{"formula": "orthorhombic SiS₂", "xc": "PBE+D3(BJ)", "unit-cell volume [Å³]": 283.4, "number of formula units Z": 4}